Calculated properties

According to GGA-PBEsol, K2CdSbH [P21/m] has a unit cell volume of 281.1 Å³ and a number of formula units Z of 2.

According to SevenNet-l3i5+D3(BJ) (machine-learned potential), AlPO4 [No. 82] has a unit cell volume (Z = 2) of 182.4 Å³.

According to LDA, HgMgLiAs [No. 216] has a unit cell volume of 289.5 Å³ and a number of atoms in the cell of 16.

According to r²SCAN, BeNi2Si2 [No. 164] has a unit cell volume (Z = 1) of 56.05 Å³.

At the MS2 level, CoSb3 [No. 204] shows a unit cell volume (Z = 8) of 733.4 Å³.

According to MACE-MPA-0+D3(BJ) (machine-learned potential), ZnGe3O7 [No. 5] has a unit cell volume (Z = 2) of 249.9 Å³.

According to r²SCAN, BaV2O6·H2O [No. 19] has a unit cell volume (Z = 4) of 657.6 Å³.

At the MACE-MPA-0 (machine-learned potential) level, MoRe2O9 [No. 65] shows a unit cell volume of 366.2 Å³ and a number of formula units Z of 2.

At the LDA level, TaIrCu4 [F-43m] shows a unit cell volume (Z = 4) of 291.1 Å³.

At the LDA level, rock salt ZnS shows a unit cell volume (Z = 4) of 122.3 Å³ and a volume per atom of 15.28 Å³.

At the r2SCAN+U level, CuCoO5P [No. 15] shows a unit cell volume of 344.6 Å³ and a number of formula units Z of 4.

At the rev-vdW-DF2 level, CrS2 [No. 164] shows a unit cell volume (Z = 1) of 47.76 Å³.